Na3PdSb (P213); r²SCAN; cell volume V (20 atoms) 452.0 Å³
RuIrGe2 (Pmc21); HSE06; unit cell volume (Z = 2) 117.4 Å³
Cu5Ge (R32); SOGGA; volume of the unit cell (hexagonal axes, Z = 3) 211.7 Å³
NdIrGe3 (I4mm); PET-OMat-S (machine-learned potential); volume of the conventional unit cell (10 atoms) 200.5 Å³
Y6Ir2Ge (Immm); r²SCAN; conventional cell volume (36 atoms) 920.2 Å³; volume per atom 25.56 Å³
arsenopyrite-type RhP2 (P21/c); r²SCAN; volume of the conventional unit cell 181.3 Å³; number of formula units Z 4
InSbSe (Pm); rVV10; conventional cell volume (Z = 2) 206.4 Å³
RuPdNiSi6 (P3m1); LDA; unit cell volume (Z = 1) 128.6 Å³
La6PbBiO2 (Fm-3m); r²SCAN; unit-cell volume (Z = 4) 1047 Å³
wurtzite MgO (P63mc); PBE; cell volume V 49.40 Å³; number of formula units Z 2
thiospinel CuZr2S4; r²SCAN; unit cell volume 1126 Å³; number of atoms in the cell 56
Na3AmSb2 (P-3m1); r2SCAN+rVV10; volume of the conventional unit cell (6 atoms) 162.8 Å³
RbLiUSe3 (Cmcm); r2SCAN+rVV10; unit cell volume 677.3 Å³; number of formula units Z 4; volume per atom 28.22 Å³
Y2Rh2Si (C2/c); r²SCAN; unit cell volume (20 atoms) 389.2 Å³
Cs2WO4 (Pnma); r2SCAN+rVV10; unit cell volume 633.6 Å³; number of atoms in the cell 28
NbWMoS6 (Cm); optB88-vdW; unit cell volume (Z = 2) 337.9 Å³
RuCo5 (P2/m); PBE; cell volume (Z = 1) 69.26 Å³
Ag3Cu3In2 (Pm); PBEsol; unit-cell volume (Z = 1) 127.3 Å³
Hf2ZnAl3 (P63/mmc); r²SCAN; unit cell volume 201.7 Å³; number of atoms in the cell 12
Zr2HgAl (P4/mmm); BEEF-vdW; unit cell volume (4 atoms) 82.22 Å³
TiVP (Pnma); r²SCAN; cell volume (12 atoms) 161.4 Å³; volume per atom 13.45 Å³
cubic perovskite PbSnO3 (Pm-3m); MACE-MPA-0 (machine-learned potential); volume of the unit cell 69.94 Å³; number of formula units Z 1
Ta3WSeTe7 (Cm); r2SCAN+rVV10; volume of the conventional unit cell 632.7 Å³; number of formula units Z 2
LiRuGaAl (F-43m); PBE; conventional cell volume 220.6 Å³; number of atoms in the cell 16
ZnNi2AuN (P4/mmm); PBEsol; cell volume 57.40 Å³; number of formula units Z 1
V6Ni6B (Fd-3m); PBE; unit-cell volume (104 atoms) 1221 Å³
Ca2Al2Ge3 (C2/m); r²SCAN; unit cell volume (28 atoms) 634.8 Å³
RbHgScF6 (P312); SevenNet-0 (machine-learned potential); cell volume 182.1 Å³; number of atoms in the cell 9
K2Li2HfTe4 (C222); optB88-vdW; cell volume 605.0 Å³; number of formula units Z 2; volume per atom 33.61 Å³
wurtzite GaN (P63mc); PET-MAD-S 1.6 (machine-learned potential); volume of the unit cell (4 atoms) 45.48 Å³; volume per atom 11.37 Å³
SnGeSi2O8 (C2/m); LAK; volume of the conventional unit cell 223.3 Å³; number of formula units Z 2; volume per atom 9.306 Å³
Ta3Sb (Pm-3n); LDA; unit cell volume 139.9 Å³; number of atoms in the cell 8